{"formula": "AlFeSr2O6", "sg": "Fm-3m", "case": "temperature: 300", "xc": "Boltzmann equation in the hybrid HSE06", "mean width of the phonons, as a share of their frequency, in HSE06 at 300 K [%]": 2.5, "share of the lattice thermal conductivity that is tunnelling between modes at 300 K by the Boltzmann equation in HSE06 [%]": 7.77}